[r2SCAN] GeSe2O6 (P2_1/c, No. 14): electronic contribution to the dielectric constant = 3.33, lowest optical phonon frequency ω_opt(Γ) = 79 1/cm, highest optical phonon frequency for q → 0 including the nonanalytic term = 856 1/cm
[r2SCAN] Pb3Cs4F10 (Pc, No. 7): electronic contribution to the dielectric constant = 2.65, lowest optical phonon frequency ω_opt(Γ) = 17 1/cm, highest optical phonon frequency for q → 0 including the nonanalytic term = 406 1/cm, mean polar phonon frequency = 67 1/cm